Simulation summary

## K2Au2SnS4 in P-1, electrons
HSE06+SOC results
max. power factor/τ (Seebeck magnitude ≥ 100 μV/K, T = 300 K): 2.7 ×10¹⁰ W/(m K² s)
max. power factor/τ (Seebeck magnitude ≥ 100 μV/K, T = 600 K): 7.0 ×10¹⁰ W/(m K² s)
max. power factor/τ (Seebeck magnitude ≥ 100 μV/K, T = 900 K): 14 ×10¹⁰ W/(m K² s)

## tetragonal CdMgSSe in P4/mmm, #123
MS-PBEl results
mean density of states in a window of roughly ±0.4 eV centred on EF: 0.110 states/eV per atom

## rhombohedral GaTlF6 in R-3, #148, (0001) in-plane biaxial strain of +1.5%
GW (G₀W₀@HSE06) results
computed Eg^dir: 6.847 eV

## monoclinic PbLiBr3 in P21/m, #11
r2SCAN results
ΔEf: -1.4 eV per atom

## CuAu-I-type IrMn, neutral Mn vacancy, Mn-rich
r2SCAN results
formation energy before relaxation: 3.47 eV
net magnetic moment change Δμ: 4.3 μ_B

## rhombohedral In2C3N6 in R-3c, #167, (10-11) surface plane, top layer CN2, then InN
r2SCAN results
surface formation energy: 0.7 J m⁻²

## triclinic Al2FeO4 in P1, #1
HSE06 results
computed minimum direct band gap: 3.23 eV

## tetragonal Ga2CoMgBa in P4/mmm, #123
PBEsol+DMFT results
maximum long-time d-shell magnetic moment in the paramagnetic phase: 0.146 μ_B
largest instantaneous d-electron local moment: 1.343 μ_B
ratio of the quasiparticle effective mass to the band mass: 1.172

## orthorhombic Al6Pd in Cmcm, #63
r2SCAN results
width of the hyperbolic region: 0.00 eV
average interband ε₂ between 800 and 2500 nm: 86

## B33 PtHf in Cmcm, #63
r2SCAN results
unscreened Drude plasma energy: 4.06 eV
minimum unscreened plasma energy over polarizations: 3.43 eV
first (lowest) plasmon energy: 14.21 eV
plasmonic FOM (−Re ε/Im ε) at 633 nm: 0.04
opaque-surface solar absorptance α_sol: 44 %
visible transmittance T_vis at a film thickness of 10 nm: 29 %

## Li4Ag3CaF12 in Im-3
HSE06 results
computed minimum direct band gap: 3.68 eV

## monoclinic TaTe2 in C2/m, #12
r2SCAN+rVV10 results
absorptive part of the interband relative permittivity at 0.5 eV: 38
absorptive part of the interband relative permittivity at 0.75 eV: 26
absorptive part of the interband relative permittivity at 1 eV: 16
absorptive part of the interband relative permittivity at 1.25 eV: 11
absorptive part of the interband relative permittivity at 1.5 eV: 10
absorptive part of the interband relative permittivity at 2 eV: 13

## Ag2ZnSnS3Te in P1, Cl substituting for Te, 1 in 5
r2SCAN results
largest local magnetic moment (spin contribution): 0.150 μ_B

## hexagonal Fe6BGe2 in P-62m, #189
HSE06 results
mean density of states in a window of roughly ±0.2 eV centred on EF: 0.316 states/eV per atom
spin polarisation of the electronic states near the Fermi level: -14.61 %
largest local magnetic moment (spin contribution): 3.047 μ_B

## orthorhombic Ni2ScYSi4 in Amm2, #38
r2SCAN results
Y 4d projected DOS at the Fermi level (states/eV per Y atom): 0.47
Sc 3d projected DOS at the Fermi level (states/eV per Sc atom): 0.62
Ni 3d projected DOS at the Fermi level (states/eV per Ni atom): 0.30
Si 3p projected DOS at the Fermi level (states/eV per Si atom): 0.18

## Na3MnH6 in R-3, -3.6% biaxial strain in the (11-20) plane
HSE06 results
min. optical phonon freq. at Γ (imag. as negative): 81.41 cm-1